Rb3SbSe2F4 (C2, no. 5) | r²SCAN+rVV10 | cell volume V (Z = 2) 482.4 Å³
Y3AlH (Pm-3m, no. 221) | r²SCAN | volume of the unit cell 110.2 Å³ | number of formula units Z 1
NaAlGe (P4/nmm, no. 129) | optB88-vdW | unit cell volume 128.6 Å³ | number of atoms in the cell 6
Hf2Ta3WC6 (Cm) | PBE | unit cell volume (24 atoms) 275.2 Å³
LiAuH2 (R-3m, no. 166) | PBEsol | unit cell volume (hexagonal axes, 12 atoms) 121.1 Å³
K3In2Br5 (I4/mmm) | PBEsol | unit cell volume 694.7 Å³ | number of atoms in the cell 20
ZnIn2Te4 (I-4) | SevenNet-l3i5+D3(BJ) (machine-learned potential) | volume of the unit cell (Z = 2) 460.4 Å³
Au3Ag4Cu2Sn3 (P3m1, no. 156) | r²SCAN | unit cell volume 223.1 Å³ | number of atoms in the cell 12
Pb2SnTiO6 (P4mm, no. 99) | SevenNet-l3i5 (machine-learned potential) | cell volume 138.0 Å³ | number of formula units Z 1
Hg3TeCl4 (Pbca) | r²SCAN+rVV10 | unit cell volume (Z = 8) 1752 Å³ | volume per atom 27.38 Å³
TaP (I41md) | B1WC | unit cell volume (8 atoms) 122.8 Å³
LiBiO3 (Pccn) | r²SCAN | conventional cell volume 470.0 Å³ | number of atoms in the cell 40
BaZr2O5 (C2/m, no. 12) | PBEsol | cell volume V 723.9 Å³ | number of atoms in the cell 48
SrCoO6I (P312) | PBEsol+U | unit cell volume (Z = 1) 117.8 Å³
WC-type ZrSe (P-6m2, no. 187) | r²SCAN | unit cell volume 40.24 Å³ | number of atoms in the cell 2
Hf2Ta (P-3m1, no. 164) | r²SCAN | unit cell volume (Z = 1) 61.74 Å³ | volume per atom 20.58 Å³
Mn4Ir7Ge6 (Im-3m, no. 229) | r²SCAN | cell volume V (Z = 2) 519.2 Å³
β-HfNBr (R-3m, no. 166) | r²SCAN+rVV10 | cell volume (hexagonal axes) 329.8 Å³ | number of atoms in the cell 18
Hf3Pb (P6_3/mmc, no. 194) | r²SCAN | cell volume V (Z = 2) 175.8 Å³
InAl5AsSb5 (P3m1) | OFR2 | unit cell volume 346.8 Å³ | number of formula units Z 1
Y2MgAg2 (P4/mbm, no. 127) | r²SCAN | volume of the conventional unit cell 243.3 Å³ | number of atoms in the cell 10 | volume per atom 24.33 Å³
double perovskite NaSm2IrO6 | r²SCAN | unit cell volume (Z = 2) 252.6 Å³
MnSeO5 (C2/c, no. 15) | PET-OMat-S (machine-learned potential) | unit cell volume (28 atoms) 364.2 Å³ | volume per atom 13.01 Å³
Ca3Y9Al18CrSiO48 (P1, no. 1) | r²SCAN+U | volume of the unit cell 866.4 Å³ | number of atoms in the cell 80